First-principles data

Ba4YIr3O12 (#12)
functional: DFT (r2SCAN)
cell volume V (Z = 2): 585.6 Å³
volume per atom: 14.64 Å³

CuTe2Se2 (C2/c)
functional: DFT (PBEsol)
cell volume V: 504.3 Å³
number of atoms in the cell: 20

Cu6AlGa (#25)
functional: SevenNet-l3i5 (machine-learned potential)
cell volume V: 99.64 Å³
number of formula units Z: 1

Nb6AlGa (Pm-3)
functional: hybrid DFT (HSE06)
cell volume V: 136.9 Å³
number of atoms in the cell: 8
volume per atom: 17.11 Å³

SrPbBr3Cl (#25)
functional: DFT (r2SCAN)
cell volume V: 195.5 Å³
number of formula units Z: 1

Ag2CuPSe4 (#82)
functional: DFT (r2SCAN)
cell volume V: 372.5 Å³
number of atoms in the cell: 16

TaMo6 (I4/mmm)
functional: PET-MAD-S 1.6 (machine-learned potential)
cell volume V (Z = 2): 224.8 Å³
volume per atom: 16.06 Å³

Ca4Zn3Cu3Al2 (Pm)
functional: r²SCAN+D4
cell volume V: 224.2 Å³
number of formula units Z: 1